Calculated properties

Task: estimate the r2SCAN result for GaNaSiO4 [P6_3, no. 173].
Answer: switching barrier upper bound 676 meV/atom, polar well depth upper bound 118 meV/atom, ideal switching field upper bound 310 MV/cm and non-polar reference's energy above the crystal 118 meV/atom

Task: estimate the r2SCAN+rVV10 result for cubic BN (111)B covered by trigonal Ti6O (0001) (remark: this method failed a lab check: work of separation).
Answer: work of separation 4.57 J/m²

Task: estimate the r2SCAN result for 121Sb Mössbauer spectroscopy of Pd6La2Sb [C2/m, no. 12].
Answer: isomer shift against InSb (Sb) 2.30 mm/s, quadrupole coupling (Sb) -1.44 mm/s, field gradient Vzz (Sb) 3.29 ×10²¹ V/m² and field gradient's asymmetry (Sb) 0.22

Task: estimate the r2SCAN result for Sb4Te3 [R-3m] (-1.5% uniaxial strain along [11-20]).
Answer: mean transverse strain 0.736 %

Q: What does G₀W₀@HSE06 give for FeVO3 [R-3] (start: HSE06)?
A: The band gap by G0W0 from HSE06 is 1.64 eV, the least direct gap within one spin by G0W0 from HSE06 is 1.81 eV, the splitting of the conduction edge between the spins by G0W0 from HSE06 is 1.92 eV and the splitting of the valence edge between the spins by G0W0 from HSE06 is 2.01 eV.

Q: What does r2SCAN+rVV10 give for ScSAt [Pmmn, no. 59]?
A: The hole density of states mass is 0.56 m_e, the effective density of valence states at 300 K is 1.1e+19 per cm³ and the distance to the next valence band is 0.48 eV.

Q: What does MEAM (force field) give for a (110)-oriented PdV surface [P4/mmm, no. 123] (slab thickness = 3.8 Å)?
A: The surface energy is 2.37 J/m2.

Q: What does r2SCAN give for FeTaAs [F-43m, no. 216]?
A: The theoretical least direct gap is 1.84 eV and the theoretical band gap with spin-orbit coupling is 1.13 eV.

Task: estimate the r2SCAN result for Sc2HfAgN [P4/mmm].
Answer: nearest neighbours (Sc–N) 2.20 Å, nearest neighbours (Hf–N) 2.21 Å and nearest neighbours (Hf–Ag) 3.11 Å

Task: estimate the r2SCAN with HSE06 band edges result for S_Se in Mg6SeS5 [C2/m, no. 12].
Answer: transition level above valence band (+1/0) 0.10 eV and transition level below conduction band (+1/0) 3.44 eV

Task: estimate the a dielectric-dependent hybrid + SOC result for an YScO3/BiScxIn1−xO3 (x = 0.75) heterostructure grown on AgNbO3(001).
Answer: hole barrier from the first layer into the second -0.952 eV, theoretical first layer's gap 6.764 eV and theoretical second layer's gap 3.615 eV

Task: estimate the r2SCAN+rVV10 result for Ba2CN2Cl2 [C2/m, no. 12] (for T = 300 K).
Answer: frequency below which heat is carried in 100 nm grains (50%) 53 cm-1 and frequency below which heat is carried in 100 nm grains (90%) 112 cm-1

Task: estimate the r2SCAN+SOC result for HfTiNbSn [P4mm] (-0.8% biaxial strain in the (001) plane).
Answer: density of states within about 0.2 eV of the Fermi level 0.655 states/eV per atom, mean Fermi velocity 3.957 10⁵ m/s, energy relative to the unstrained cell 1.616 meV/atom and mean in-plane stress, positive in tension -1.617 GPa

Task: estimate the LDA result for Cd3Sn2SeTe4 [R-3m, no. 166] (in the Sn2Ge3SeTe4 lattice) (remark: doubtful).
Answer: density of states within about 0.2 eV of the Fermi level 0.263 states/eV per atom

Task: estimate the r2SCAN+rVV10 shifted to the HSE06 gap result for C2HCsN8 [Pc, no. 7].
Answer: refractive index at 589 nm (at 23° from a) 1.71, refractive index at 589 nm (along b) 1.71 and refractive index at 589 nm (at 18° from c) 1.93

Task: estimate the r2SCAN result for Ni5LaP2 [Immm, no. 71].
Answer: volume 13.5 Å³/atom

Task: estimate the r2SCAN+rVV10 result for C14H19NO3 [P21].
Answer: electron density of states mass 18 m_e, effective density of conduction states at 300 K 1.8e+21 per cm³, distance to the next conduction band 0.00 eV, hole mass 19 m_e, hole density of states mass 12 m_e and effective density of valence states at 300 K 1e+21 per cm³

Q: What does r2SCAN+rVV10 give for Bi3La2Ca4O2 [I4/mmm, no. 139]?
A: The quadrupole coupling size (La) is 57.7 MHz, the highest NQR line (La) is 12.4 MHz, the field gradient Vzz (O) is -1.53 ×10²¹ V/m², the field gradient's asymmetry (O) is 0.00, the quadrupole coupling size (O) is 0.950 MHz and the highest NQR line (O) is 0.285 MHz.

Task: estimate the r2SCAN+rVV10 result for PaSc2Rb2Se6 [C2/m, no. 12].
Answer: net moment 0.09 μB/atom

Task: estimate the r2SCAN+D4 result for Bi2NbHf [Pmma, no. 51] (spin-restricted).
Answer: energy of formation -0.15 eV/atom

Q: What does r2SCAN+U give for Sr2CuRuO6 [I4/m]?
A: The colour CIELAB (L*) is 61, the colour CIELAB (a*) is -3, the colour CIELAB (b*) is 0.00 and the colour CIELAB (C*) is 3.

Q: What does PBEsol give for TaZr3CN3 [Amm2, no. 38]?
A: The elastic Debye temperature is 638.2 K.

Q: What does r2SCAN give for PdHf6Te2 [P-62m, no. 189]?
A: The mean Bader basin volume (Hf) is 17.9 Å³, the mean Bader basin volume (Pd) is 23.9 Å³ and the mean Bader basin volume (Te) is 29.1 Å³.

Task: estimate the PBEsol result for Ga2InB2As5 [R3m, no. 160].
Answer: lowest optical phonon at the zone centre (negative if imaginary) 36.52 cm⁻¹